Within GAM, Mg3Zr2TaZn3Sn3 (P-1) is found to have a cell volume (Z = 1) of 231.9 Å³.
SrRuIrSe6 (P312) was studied in DFT-PBEsol, where its cell volume equals 203.2 Å³ and its number of formula units Z equals 1.
rhombohedral HgIn$_4$P$_4$S (R3m, no. 160) was studied in PET-OMat-S (machine-learned potential), where its cell volume (hexagonal axes, Z = 3) equals 796.7 Å³ and its volume per atom equals 26.56 Å³.
trigonal In$_4$Se$_3$S (P3m1, no. 156) was studied in PET-OMat-S+D3(BJ) (machine-learned potential), where its cell volume equals 228.1 Å³ and its number of atoms in the cell equals 8.
MoN (R3m) was studied in r2SCAN+SOC, where its cell volume (hexagonal axes) equals 119.8 Å³ and its number of atoms in the cell equals 12.
monoclinic SrB$_2$O$_3$F$_2$ (P2$_1$/c, no. 14) was studied in DFT (r2SCAN), where its cell volume (32 atoms) equals 316.5 Å³.
Within DFT (r2SCAN), hexagonal Sr$_2$Ga$_3$Al (P$\bar{6}$m2, no. 187) is found to have a cell volume of 157.5 Å³, a number of formula units Z of 1 and a volume per atom of 26.25 Å³.
half-Heusler MgNiSb was studied in DFT-PBEsol, where its cell volume equals 217.1 Å³ and its number of atoms in the cell equals 12.
tetragonal Ti$_2$ZrZn$_3$ (P4/mmm, no. 123) was studied in r2SCAN+SOC, where its cell volume equals 97.37 Å³ and its number of formula units Z equals 1.
Within DFT-PBEsol, RuCoSi4 (R-3m) is found to have a cell volume (hexagonal axes, 18 atoms) of 245.1 Å³ and a volume per atom of 13.62 Å³.
orthorhombic Hg$_4$Se$_3$S (Amm2, no. 38) was studied in r2SCAN+D3(BJ)-ATM, where its cell volume (16 atoms) equals 475.8 Å³.
Within SevenNet-l3i5 (machine-learned potential), tetragonal CoRuCuAl (I$\bar{4}$m2, no. 119) (remark: doubtful: it relaxed to a cell whose proportions differ from the given one's by over 8%) is found to have a cell volume (Z = 2) of 101.8 Å³.
tetragonal Sr$_5$Ca (P4/mmm, no. 123) was studied in DFT (r2SCAN), where its cell volume equals 321.5 Å³ and its number of formula units Z equals 1.
Within MACE-MPA-0 (machine-learned potential), CdP2 (Pna21) is found to have a cell volume of 283.8 Å³ and a number of formula units Z of 4.
Within MACE-MPA-0 (machine-learned potential), monoclinic GeTi$_2$O$_6$ (C2, no. 5) is found to have a cell volume (18 atoms) of 327.3 Å³ and a volume per atom of 18.18 Å³.
Within vdW-DF-C09, zincblende gallium bismuthide (F$\bar{4}$3m, no. 216) is found to have a cell volume of 260.8 Å³ and a number of formula units Z of 4.
orthorhombic YIn$_4$N$_5$ (Cmc2$_1$, no. 36) was studied in DFT (r2SCAN), where its cell volume (Z = 4) equals 642.4 Å³.
Within DFT (r2SCAN), tetragonal Ti7AlBi2O2 (I4/mmm, No. 139) is found to have a cell volume of 395.0 Å³ and a number of formula units Z of 2.
Within DFT (r2SCAN), rhombohedral ZnGaPS (R3m, no. 160) is found to have a cell volume (hexagonal axes, Z = 3) of 239.8 Å³.
Within DFT (r2SCAN), hexagonal WMo$_2$C$_3$ (P$\bar{6}$m2, no. 187) is found to have a cell volume (Z = 1) of 62.44 Å³.
Within DFT-PBE, monoclinic SnHfGeSiO$_8$ (P2, no. 3) is found to have a cell volume of 126.2 Å³ and a number of formula units Z of 1.
Within DFT-PBEsol, monoclinic BiAlB$_2$O$_6$ (C2, no. 5) is found to have a cell volume of 281.7 Å³ and a number of formula units Z of 2.
rhombohedral NaLa$_2$FeO$_6$ (R$\bar{3}$, no. 148) was studied in DFT (r2SCAN), where its cell volume (hexagonal axes) equals 367.6 Å³ and its number of formula units Z equals 3.
rhombohedral Bi$_4$CuRh$_4$SnIr$_3$Te$_3$Se$_8$ (R3, no. 146) was studied in r2SCAN+rVV10, where its cell volume (hexagonal axes) equals 1495 Å³ and its number of formula units Z equals 3.